r2SCAN+D3(BJ) gives Sn2O3H2 in R-3 (remark: doubtful: two programs disagree under rev-vdW-DF2) a calculated VBM–CBM gap of 1.74 eV.
DFT-HSE06 gives Er3SiO4(SeO3)2F in Pnna (remark: 4f levels left out) a calculated VBM–CBM gap of 5.76 eV.
DFT-r2SCAN gives ordered Zn0.375Cd0.625S in Pm a calculated VBM–CBM gap of 1.80 eV.
HISS+SOC predicts that C4H12F4O2S2Sn2 in P-1 has a calculated VBM–CBM gap of 5.48 eV.
DFT (LDA) gives a ZnCd2SeTe2(100) slab in Cmc2_1 (t_film = 6.6 Å) a calculated VBM–CBM gap of 1.63 eV.
DFT-r2SCAN gives SrMg6In6 in Immm a calculated VBM–CBM gap of 0.00 eV.
DFT-HSE06 predicts that ordered RbK0.5Na0.5O in Ibam has a calculated VBM–CBM gap of 3.21 eV.
DFT-HSE06 gives TlAuSb in Pna2_1 a calculated VBM–CBM gap of 0.00 eV.
r2SCAN+rVV10 predicts that YbCs2IBrCl2 in I4mm has a calculated VBM–CBM gap of 1.05 eV.
DFT-r2SCAN predicts that Na3PdGa3O8 in R-3m has a calculated VBM–CBM gap of 2.28 eV.
DFT-r2SCAN predicts that PdK2As2 in Cmcm has a calculated VBM–CBM gap of 0.92 eV.
DFT-HSE06 gives Fe3Cr2TiP6O24 in P1 a calculated VBM–CBM gap of 1.52 eV.
DFT-r2SCAN predicts that In2PdF5 in P4/mmm (+2% (001) biaxial strain, out-of-plane dimension fixed) has a calculated VBM–CBM gap of 0.00 eV.
DFT-r2SCAN gives MnIrP in Pnma a calculated VBM–CBM gap of 0.00 eV.
evGW0@PBEsol gives ordered Cd0.25Mg0.75O in P-4m2 a calculated VBM–CBM gap of 3.62 eV.
DFT-r2SCAN predicts that Ru3ThSi2 in P6/mmm has a calculated VBM–CBM gap of 0.00 eV.
DFT-HSE06 gives SnNa2Se3 in P2_1/c a calculated VBM–CBM gap of 2.33 eV.
DFT-r2SCAN gives InBiO3 in R-3 a calculated VBM–CBM gap of 2.15 eV.
DFT-HSE06 predicts that InLa7 in Fm-3m has a calculated VBM–CBM gap of 0.00 eV.
DFT-HSE06 gives Hf2S3 in Cc a calculated VBM–CBM gap of 0.00 eV.
r2SCANh gives ordered Sn0.125Ge0.125Si0.75 in P-42m ((001) in-plane biaxial strain of +1.2%) a calculated VBM–CBM gap of 0.82 eV.
GW (G0W0@PBE) gives TiSSe in I2_12_12_1 (uniaxial strain ε = +1% along [010]) a calculated VBM–CBM gap of 2.23 eV.
DFT-HSE06 gives ordered In0.625Al0.375P in R3m a calculated VBM–CBM gap of 1.93 eV.
HSE06+D3 predicts that farringtonite (Mg3P2O8) has a calculated VBM–CBM gap of 7.27 eV.